DFT results

Formula & Symmetry & Method & Result \\
\hline
monoclinic KNa4BiO5 & C2/m & DFT (r2SCAN) & enthalpy of formation -1.46 eV atom⁻¹ \\
Sr4AlGe3 & Pmm2 & DFT (r2SCAN) & mean interband ε″ (800–2500 nm) 8.2 \\
monoclinic CaY2ZrN4 & P2/m & DFT (r2SCAN) & bulk modulus K 174 GPa \\
NaCuSnCl6 & P-31c & r²SCAN+rVV10 & ΔE_hull 25 meV per atom; atomization energy per atom 3.13 eV atom⁻¹; density ρ 3.29 g/cm^3; heat of formation with spin-orbit effects included -1.282 eV atom⁻¹ \\